{"compound": "orthorhombic VWRhNi", "space_group": "Pmmm", "method": "DFT (PBEsol)", "conventional cell volume (4 atoms) [Å³]": 51.95}
{"compound": "tetragonal AlIn", "space_group": "P4/mmm", "method": "r2SCAN meta-GGA", "volume of the conventional unit cell [Å³]": 42.59, "number of atoms in the cell": 2, "volume per atom [Å³]": 21.29}
{"compound": "trigonal CrMoN₂", "space_group": "P3̄m1", "method": "DFT-LDA", "remark": "doubtful", "unit cell volume [Å³]": 34.90, "number of formula units Z": 1}
{"compound": "tetragonal MgAg₂PbSe₄", "space_group": "I4̄2m", "method": "r2SCAN meta-GGA", "unit-cell volume [Å³]": 451.3, "number of atoms in the cell": 16}
{"compound": "orthorhombic Cu₂MgTiS₂Se₂", "space_group": "Fmm2", "method": "DFT (PBEsol)", "cell volume (32 atoms) [Å³]": 659.9, "volume per atom [Å³]": 20.62}
{"compound": "Mg3CdO4", "space_group": "Pmn21", "method": "r2SCAN meta-GGA", "unit cell volume [Å³]": 204.8, "number of formula units Z": 2}
{"compound": "orthorhombic Nb₃CoIr₂Al₆", "space_group": "Cmmm", "method": "HSE06 hybrid DFT", "conventional cell volume (Z = 2) [Å³]": 349.8}
{"compound": "tetragonal SnSiS₄", "space_group": "P4̄m2", "method": "DFT-LDA", "volume of the unit cell [Å³]": 130.3, "number of formula units Z": 1, "volume per atom [Å³]": 21.72}
{"compound": "Co2SeS3", "space_group": "P-3m1", "method": "r²SCAN+rVV10", "cell volume V [Å³]": 187.4, "number of atoms in the cell": 12, "volume per atom [Å³]": 15.62}
{"compound": "fluorite CdF2", "space_group": "Fm-3m", "method": "DFT (PBEsol)", "conventional cell volume [Å³]": 155.4, "number of formula units Z": 4}
{"compound": "tetragonal Fe₄Pd₁₅Sn", "space_group": "P4/mmm", "method": "r2SCAN meta-GGA", "unit-cell volume (20 atoms) [Å³]": 294.4}
{"compound": "K", "space_group": "Im-3m", "method": "r²SCAN+D3(BJ)+SOC", "cell volume V (2 atoms) [Å³]": 148.1}
{"compound": "CsCl-type PdBe", "method": "r2SCAN meta-GGA", "cell volume (2 atoms) [Å³]": 22.24, "volume per atom [Å³]": 11.12}
{"compound": "monoclinic KSiBO₄", "space_group": "C2", "method": "HSE06 hybrid DFT", "unit-cell volume (Z = 4) [Å³]": 338.2, "volume per atom [Å³]": 12.08}
{"compound": "triclinic Cs₂LuGaO₄", "space_group": "P1", "method": "r²SCANh", "cell volume (56 atoms) [Å³]": 1203}
{"compound": "monoclinic Sr₄CdInSnSi", "space_group": "Cm", "method": "DFT (PBEsol)", "unit cell volume (32 atoms) [Å³]": 1042}
{"compound": "orthorhombic Fe₇Co₅Pt₂", "space_group": "Cmmm", "method": "EAM (force field)", "remark": "doubtful: it relaxed to a cell whose proportions differ from the given one's by over 8%", "cell volume V [Å³]": 323.9, "number of formula units Z": 2}
{"compound": "Co2ZnAl", "space_group": "P4/mmm", "method": "r2SCAN meta-GGA", "conventional cell volume [Å³]": 46.52, "number of formula units Z": 1, "volume per atom [Å³]": 11.63}
{"compound": "orthorhombic Hf₂Au₃In₃", "space_group": "Amm2", "method": "DFT (PBEsol)", "volume of the unit cell [Å³]": 310.5, "number of atoms in the cell": 16}
{"compound": "monoclinic Mn₆S₃SeTe₂", "space_group": "Cm", "method": "DFT (PBEsol)", "unit cell volume [Å³]": 585.7, "number of formula units Z": 2}
{"compound": "monoclinic AgRuTaO₅", "space_group": "P2₁/c", "method": "r2SCAN meta-GGA", "cell volume V [Å³]": 762.9, "number of atoms in the cell": 64, "volume per atom [Å³]": 11.92}
{"compound": "BiCoF6", "space_group": "P-1", "method": "r²SCAN+U", "volume of the unit cell (Z = 2) [Å³]": 235.8, "volume per atom [Å³]": 14.74}
{"compound": "rhombohedral Ag₃O₂", "space_group": "R3̄m", "method": "r2SCAN meta-GGA", "conventional cell volume (hexagonal axes) [Å³]": 247.9, "number of formula units Z": 3}
{"compound": "tetragonal NiRh₂Ga₃", "space_group": "P4/mmm", "method": "MS1", "volume of the conventional unit cell [Å³]": 77.46, "number of atoms in the cell": 6, "volume per atom [Å³]": 12.91}